Calculated properties

According to DFT (r2SCAN), the (310) surface of PtPb2 (I4/mcm) has an E$_{surf}$ of 0.43 J/m².

According to r2SCAN+rVV10, Na$_3$SeS$_2$ (10-11) (P-62m) (remark: may be polar) has an E$_{surf}$ of 0.45 J/m².

At the DFT (PBEsol) level, Mn$_2$Ge (10-10) (P6$_3$/mmc) (film 3.6 angstroms in thickness) shows an E$_{surf}$ of 1.95 J/m².

At the DFT (r2SCAN) level, C15 Ni$_2$Ca (100) shows an E$_{surf}$ of 1.26 J/m².

At the DFT (r2SCAN) level, Ti$_3$AlDyCa$_3$O$_{12}$ (31-1) (Pc) shows an E$_{surf}$ of 1.39 J/m².

According to DFT (r2SCAN), Ta$_3$Zr$_3$Si$_2$B (20-21) (P-62m) has an E$_{surf}$ of 2.46 J/m².

According to r2SCAN+rVV10, the (101) surface of Ga4Sb2S9 (P21/m) has an E$_{surf}$ of 0.23 J/m².

According to DFT (r2SCAN), BeTaB (110) (I4$_1$md) has an E$_{surf}$ of 3.78 J/m².

According to DFT (r2SCAN), AlScO$_3$ perovskite (001) (O termination above 2 O and Sc) has an E$_{surf}$ of 1.91 J/m².

At the vdW-DF3-opt1 level, the (100) surface of PtAu (Cmmm) (8.3 Å film) (remark: doubtful: it includes the strain energy of another functional's geometry) shows an E$_{surf}$ of 2.18 J/m².

At the DFT (r2SCAN) level, HgAg$_2$GeTe$_3$S (001) (Cm) (remark: may be polar) shows an E$_{surf}$ of 0.54 J/m².

According to hybrid DFT (HSE06), Ni$_2$Ti$_3$Zr$_2$ (010) (C2/m) (film 9.7 angstroms in thickness) (remark: doubtful: it includes the strain energy of another functional's geometry) has an E$_{surf}$ of 2.09 J/m².

According to DFT (r2SCAN), the (10-10) surface of Ti3SiC2 (P63/mmc) has an E$_{surf}$ of 2.07 J/m².

At the DFT (r2SCAN) level, Ni$_3$ScSi$_2$ (201) (C2/m) shows an E$_{surf}$ of 2.05 J/m².

At the DFT (r2SCAN) level, Pd$_7$Co (101) (I4/mmm) (a half layer of Co termination above Pd) shows an E$_{surf}$ of 1.90 J/m².

At the r2SCAN+rVV10 level, MnMgTe$_2$ (100) (P-4m2) shows an E$_{surf}$ of 0.50 J/m².

At the DFT (r2SCAN) level, the (20-21) surface of BaPd3Ag2 (P6/mmm) shows an E$_{surf}$ of 1.07 J/m².

At the DFT (r2SCAN) level, Cu$_2$Ni$_3$La (21-30) (P6/mmm) (non-spin-polarized) shows an E$_{surf}$ of 1.74 J/m².

According to DFT (r2SCAN), the (10-14) surface of Zr2GaC (R-3m) (ending in Zr over GaC) has an E$_{surf}$ of 1.59 J/m².

According to DFT (r2SCAN), PdMg$_6$ (001) (Cmcm) (a half layer of Mg termination above Mg) has an E$_{surf}$ of 0.99 J/m².

According to r2SCAN+rVV10, Zn$_3$TeSe$_2$ (312) (Imm2) has an E$_{surf}$ of 0.50 J/m².

At the DFT-LDA level, MoHfSb$_4$ (20-1) (Cm) shows an E$_{surf}$ of 0.81 J/m².

At the PET-OMat-S (machine-learned potential) level, SnPb$_3$Se$_4$ (100) (I4/mmm) (film 9.1 angstroms in thickness) shows an E$_{surf}$ of 0.20 J/m².

According to r2SCAN+U, CrMn$_2$SbO$_6$ (0001) (R3) has an E$_{surf}$ of 0.75 J/m².

At the DFT-LDA level, InBi$_2$Te$_4$ (0001) (R-3m) shows an E$_{surf}$ of 0.18 J/m².

According to DFT (r2SCAN), Be$_{31}$ZnO$_{32}$ (10-10) (P3m1) has an E$_{surf}$ of 1.45 J/m².

At the DFT (r2SCAN) level, Fe$_2$Nb (100) (Fd-3m) shows an E$_{surf}$ of 2.77 J/m².

At the DFT (r2SCAN) level, GaLa$_2$Ca (101) (P4/mmm) shows an E$_{surf}$ of 0.59 J/m².

At the DFT (r2SCAN) level, K-phase YSiO$_2$N (110) (C2/c) (N termination above Si) shows an E$_{surf}$ of 1.55 J/m².

At the DFT (r2SCAN) level, the (0001) surface of Nb4W3 (R-3m) (19.4 Å film) shows an E$_{surf}$ of 3.30 J/m².

According to hybrid DFT (HSE06), the (100) surface of WFePt2 (I4/mmm) (5.7 Å film) (remark: doubtful: it includes the strain energy of another functional's geometry) has an E$_{surf}$ of 2.51 J/m².

According to DFT (r2SCAN), the (33-1) surface of MgZn2Se3 (Cc) has an E$_{surf}$ of 0.46 J/m².